First-principles data

compound; space group; method; remark; result
MnCu3O6; P21/c; r2SCAN+U; -; "shear modulus 68.6 GPa; Young's modulus 180 GPa; Poisson ratio 0.31; density 5.90 g/cm³; hydrostatic bulk modulus 148 GPa; universal anisotropy index 0.82"
IrInCaO6; P-31c; DFT-r2SCAN; -; "quadrupole coupling size (In) 116 MHz; highest NQR line (In) 19.4 MHz; field gradient Vzz (O) 5.46 ×10²¹ V/m²; field gradient's asymmetry (O) 0.52; quadrupole coupling size (O) 3.38 MHz; highest NQR line (O) 0.968 MHz"
Nb3TeAt7; P3m1; r2SCAN+rVV10; -; "mean Bader basin volume (Nb) 16.8 Å³; mean Bader basin volume (Te) 35.2 Å³; mean Bader basin volume (At) 41.8 Å³"
Ga3Ni2La3; C2/m; DFT-r2SCAN; -; "interband ε2 (0.5 eV) 74; interband ε2 (0.75 eV) 49; interband ε2 (1 eV) 37; interband ε2 (1.25 eV) 33; interband ε2 (1.5 eV) 28; interband ε2 (2 eV) 21"
RuMgSr2O6; Fm-3m; DFT-r2SCAN; -; "mean Bader charge (Sr) 1.64 e; mean Bader charge (Mg) 1.76 e; mean Bader charge (Ru) 2.26 e; mean Bader charge (O) -1.22 e"
Ti2FeCoPt2Al2; P-4m2; DFT-r2SCAN; -; "resistivity times mean free path along worst axis 21.1 ×10⁻¹⁶ Ω m²; spin polarisation of current -1 %"
GaTi4SiN2; P-6m2; DFT-r2SCAN; -; "field gradient Vzz (Ga) -14.4 ×10²¹ V/m²; field gradient's asymmetry (Ga) 0.00; quadrupole coupling size (Ga) 59.7 MHz; highest NQR line (Ga) 29.9 MHz; field gradient Vzz (Si) -7.79 ×10²¹ V/m²; field gradient's asymmetry (Si) 0.00"
Pt5IrMn2; Pbam; DFT-r2SCAN; -; "sizes of spin moments (with spin-orbit coupling, Mn) 3.96 μB; net spin moment (with spin-orbit coupling) 8.39 μB per formula unit"
Mn3AsO8; P63mc; r2SCAN+U; "has imaginary modes; may be too low, without LO-TO splitting"; highest phonon frequency 701 cm-1
Cu13Ba; Fm-3c; DFT-r2SCAN; -; "unscreened plasma energy of free electrons 5.14 eV; lowest plasmon 7.63 eV; plasmonic quality −ε1/ε2 at 633 nm 0.68; sunlight absorbed by an opaque piece 28 %; daylight through a 10 nm film 33 %; mean interband ε2 from 800 to 2500 nm 36"
Fe(CO3)(O2); P1; r2SCAN+U+rVV10; -; "electron mass (at 4° from [1−11]) 11 m_e; electron mass (at 18° from [111]) 14 m_e"
PdSe; P42/mmc; Boltzmann equation in r2SCAN; without scattering by electrons; "ratio of the best direction's lattice thermal conductivity to the worst's at 300 K by the Boltzmann equation in r2SCAN 1.45; lattice thermal conductivity in its worst direction at 300 K by the Boltzmann equation in r2SCAN 12.05 W/(m K); mean lattice thermal conductivity in r2SCAN at 300 K 15.7 W/(m K)"